Calculated properties

compound  symmetry  theory  result
tetragonal MgNi2AuN  P4/mmm, no. 123  r2SCAN+rVV10  cell volume (Z = 1) 59.43 Å³
tetragonal HfTi3O8  P-4m2, no. 115  GFN1-xTB (tight binding)  cell volume 129.9 Å³; number of formula units Z 1; volume per atom 10.82 Å³
LaAu2ZnSi  I-4m2  PBEsol  cell volume (Z = 2) 198.3 Å³
monoclinic LiBa16Cu31O32  C2/m, no. 12  HSE06  cell volume (160 atoms) 2670 Å³; volume per atom 16.69 Å³
orthorhombic Y2ZrO5  Cmc2_1, no. 36  r2SCAN  cell volume (32 atoms) 500.8 Å³
cubic AlVO3  Pm-3m, no. 221  LDA  cell volume 44.89 Å³; number of atoms in the cell 5
rhombohedral NiNbN2  R-3m, no. 166  PBEsol  cell volume (hexagonal axes, 12 atoms) 143.3 Å³; volume per atom 11.94 Å³
Ca2PdAu  Immm  OFR2  cell volume 176.1 Å³; number of formula units Z 2
tetragonal InAsS4  I-4, no. 82  r2SCAN  cell volume (12 atoms) 316.0 Å³
Ta3GeSi5  Cm  PET-OMat-S (machine-learned potential)  cell volume (Z = 2) 270.8 Å³
Na3Ga3Te2O12 garnet  -  r2SCAN  cell volume 1894 Å³; number of formula units Z 8; volume per atom 11.84 Å³
ScAgAlSn  Pmmm  PBEsol  cell volume 75.64 Å³; number of formula units Z 1; volume per atom 18.91 Å³
rhombohedral Li2Zn3Al  R-3m, no. 166  MACE-MPA-0 (machine-learned potential)  cell volume (hexagonal axes) 293.5 Å³; number of formula units Z 3; volume per atom 16.31 Å³
tetragonal K2CoCl6  I4/mmm, no. 139  r2SCAN+U+rVV10  cell volume 427.5 Å³; number of atoms in the cell 18; volume per atom 23.75 Å³
tetragonal Zn11Cr4TiN16  P-4, no. 81  PBEsol  cell volume 357.8 Å³; number of atoms in the cell 32; volume per atom 11.18 Å³
tetragonal CoPt2Ni  P4/mmm, no. 123  PET-OMat-S (machine-learned potential)  cell volume (4 atoms) 53.52 Å³
HfZr3Se8  P-4m2  MACE-MPA-0 (machine-learned potential)  cell volume 291.0 Å³; number of formula units Z 1
monoclinic Na3Li3Lu4O9  P2/m, no. 10  HSE06  cell volume (76 atoms) 932.5 Å³
tetragonal La2YAlO6  I4/m, no. 87  MACE-MPA-0 (machine-learned potential)  cell volume 263.6 Å³; number of atoms in the cell 20
trigonal K3Cu2MgCl9  P-3m1, no. 164  r2SCAN  cell volume (15 atoms) 346.9 Å³
trigonal Cd4S2SeTe  P3m1, no. 156  Stillinger-Weber (force field)  cell volume 220.9 Å³; number of formula units Z 1
tetragonal VFe8  I4/mmm, no. 139  r2SCAN  cell volume (Z = 2) 212.0 Å³; volume per atom 11.78 Å³
orthorhombic Zr6RhZn5  Immm, no. 71  r2SCAN  cell volume 438.0 Å³; number of formula units Z 2; volume per atom 18.25 Å³
cubic ZnO2  Pa-3, no. 205  PBEsol  cell volume (Z = 4) 116.0 Å³; volume per atom 9.666 Å³
Fr2AgCl6  Fm-3m  r2SCAN  cell volume 1124 Å³; number of formula units Z 4; volume per atom 31.23 Å³
Na2TaNbO6  P4/mmm  PBE  cell volume 125.9 Å³; number of formula units Z 1
hexagonal ScCoSn  P6_3/mmc, no. 194  r2SCAN  cell volume 106.7 Å³; number of atoms in the cell 6
tetragonal CuSn3O4  I4mm, no. 107  rev-vdW-DF2  cell volume (16 atoms) 278.9 Å³
monoclinic Rb2PrDyTe4  P2/m, no. 10  r2SCAN+rVV10  cell volume 304.2 Å³; number of atoms in the cell 8
orthorhombic InRu2P  Cmcm, no. 63  PBEsol  cell volume (16 atoms) 240.8 Å³; volume per atom 15.05 Å³
rhombohedral BaSrZnAl  R3m, no. 160  r2SCAN+rVV10  cell volume (hexagonal axes) 449.0 Å³; number of atoms in the cell 12
PtCu2  P-3m1  WC  cell volume (Z = 1) 38.85 Å³